DFT results

r²SCAN+rVV10 run on PtTeSe in P3m1 finished: EFG tensor eigenvalue V_zz for Te = -7.58 ×10²¹ V/m², Te-site field-gradient asymmetry parameter = 0.00, EFG tensor eigenvalue V_zz for Se = -1.52 ×10²¹ V/m², Se-site field-gradient asymmetry parameter = 0.00